Simulation summary

compound & symmetry & theory & volume of the unit cell [Å³] & number of formula units Z \\
\hline
Co3 Ni1 Ta4 Ti8 & #139 & MACE-MPA-0 (machine-learned potential) & 492.1 & 2 \\